At the DFT (LDA) level, Cs2KScCl6 [Fm-3m] shows a ΔE_f of -2.31 eV/atom.
According to DFT-PBEsol, AsGa2InP2 [#156] (remark: without LO-TO splitting) has a maximum zone-center phonon frequency (no LO-TO splitting) of 360 cm-1.
According to DFT-r2SCAN, NpZrC2 [P4/nmm] has a density ρ of 10.06 g/cc, a cohesive energy (E_coh) of 6.89 eV/atom and a D(E_F) of 0.462 per eV per atom.
According to DFT-r2SCAN, LaHg2 [P6/mmm] has a density ρ of 11.26 g/cc, a ΔE vs. competing phases of -23 meV/atom, a cohesive energy (E_coh) of 2.20 eV/atom and a D(E_F) of 0.70 per eV per atom.
At the the Wannier-Mott model (on r²SCAN's masses and permittivity) level, cubic CsF3Pb shows a Wannier–Mott exciton Rydberg energy Ry* of 0.342 eV and an effective Bohr radius of the Mott-Wannier exciton of 7.5 Å.
At the DFT-r2SCAN level, MoZr3N4 [P-6m2] (on the lattice of HfZr3N4) shows a density of states within about 0.2 eV of the Fermi energy of 0.567 states/eV per atom.
According to DFT-PBEsol, NaPZn [#129] has a density ρ of 3.60 g/cc.
At the r²SCAN+rVV10 level, ThGeI6 [P-31c] shows a calculated band gap of 2.42 eV.
At the DFT-r2SCAN level, LiO4YZr [#29] shows a density ρ of 4.76 g/cc and a cohesive energy (E_coh) of 6.67 eV/atom.
According to isotropic Eliashberg theory in PBEsol, 1T-CS2Ta2 has a T_c (isotropic Migdal–Eliashberg) of 1.2 K.
At the DFT-PBE level, KSbSe2 [P2/c] shows a lattice parameter a of 6.683 Å, a cell length b of 6.630 Å, a c lattice constant of 13.54 Å, a density ρ of 3.823 g/cc, a mean NN distance of 2.774 Å and a lattice parameter β (conventional cell) of 112.5 degrees.
At the r²SCAN+U level, B3Fe2O12Y3 [#146] shows a density ρ of 4.30 g/cc and a ΔE vs. competing phases of 100 meV/atom.
According to MEAM (force field), hcp Ti (under 10 GPa) has a wavenumber of the lowest-lying optical phonon at the Brillouin zone centre (negative if imaginary) of 180.1 cm-1.
According to DFT-r2SCAN, UNiAs2 [P4/nmm] has a V/N of 18.3 A^3/atom.
According to DFT-r2SCAN, B1 CV has a density ρ of 5.87 g/cc, a ΔE vs. competing phases of 72 meV/atom, a cohesive energy (E_coh) of 6.68 eV/atom and a D(E_F) of 0.54 per eV per atom. Experiment gives CV (Fm-3m) a density of 5.77 g/cm³ (specific gravity) and a cohesive energy of 338 kcal/mol.
At the r²SCAN+U level, Br6NbV [#148] shows a density ρ of 4.69 g/cc.
According to DFT-r2SCAN, O5Tl4W [#9] has a density ρ of 7.50 g/cc, a ΔE vs. competing phases of 22 meV/atom and a cohesive energy (E_coh) of 4.46 eV/atom.
According to r²SCAN+rVV10, I6K2Po [#84] has a magnetic moment of 0.00 μB per atom.
At the DFT-r2SCAN level, AlNi2Si [#225] shows a magnetic moment of 0.00 μB per atom.
According to DFT-r2SCAN, TiW2 [I4/mmm] has a bulk resistivity at room temperature of 14.9 uOhm cm.
At the a fit to the RPA's screening (on r²SCAN's bands) level, Br2CaINa [#2] shows a range-separation parameter μ of 1.17 Å⁻¹.
According to DFT-r2SCAN, Au2BaO4 [#65] has a density ρ of 8.04 g/cc, a ΔE vs. competing phases of 91 meV/atom and a cohesive energy (E_coh) of 4.02 eV/atom.
At the DFT-r2SCAN level, CsORb [#216] shows a density ρ of 4.60 g/cc, a ΔE vs. competing phases of 44 meV/atom and a cohesive energy (E_coh) of 2.47 eV/atom.
According to DFT-r2SCAN, LiVOF [P4/mmm] has a density ρ of 4.08 g/cc, a ΔE vs. competing phases of 166 meV/atom and a cohesive energy (E_coh) of 5.03 eV/atom.
At the HSE06+D3 level, Nb2O12Se2W [#148] (spin polarization neglected) shows a ΔE_f of -1.77 eV/atom.
At the PET-OMAD-S (machine-learned potential) level, rock-salt HfC [Fm-3m] (+3% uniaxial strain along [001]) shows a ΔE vs. the undeformed cell of 15.02 meV/atom and a uniaxial stress (+ tensile, − compressive) of 12.68 GPa.
According to HSE06+D3, K2GeTeO6 [P-31c] has a calculated band gap of 5.09 eV.
According to r²SCAN+rVV10, beta-Br3CsPb has a density ρ of 4.87 g/cc, a ΔE vs. competing phases of 19 meV/atom and a cohesive energy (E_coh) of 3.14 eV/atom. In experiments on Br3CsPb (orthorhombic, Pnma), the density is 4.86 g/cm³.
According to DFT-PBE, Cs2S [Fm-3m] has a ΔE_f of -1.03 eV/atom. Experimentally, Cs2S (Pnma) has a formation enthalpy of -339 kJ/mol (298 K).
According to DFT-r2SCAN, Hf2Mg3O7 [#36] (+4.5% (001) biaxial strain) has an effective mass of electrons of 0.43 mₑ.
According to r²SCAN+rVV10, Ag2CrO4 [Fddd] has a density ρ of 5.87 g/cc, a ΔE vs. competing phases of 16 meV/atom and a cohesive energy (E_coh) of 4.25 eV/atom. Experimentally, Ag2CrO4 (Pnma) has a density of 5.6 g/cm³.
According to DFT-PBE, rock salt ClK has a Hill shear modulus of 9.26 GPa, a VRH Young's modulus of 23.40 GPa, an elastic stiffness constant C11 of 36.76 GPa, an elastic stiffness constant C12 of 6.34 GPa, an elastic stiffness constant C44 of 6.56 GPa and a max. Γ phonon freq. (computed cell) of 137.7 cm-1. As measured, ClK (Fm-3m) has a shear modulus of 9.47 GPa (300 K, isotropic average from single-crystal constants), a Young's modulus of 25 GPa (cubic, polycrystal, 293 K), a C11 of 40.5 GPa (B1, single crystal, 298 K, adiabatic), a C12 of 7.11 GPa (NaCl type, single crystal, 298 K, adiabatic) and a C44 of 6.2 GPa (rock-salt, single crystal, 293 K).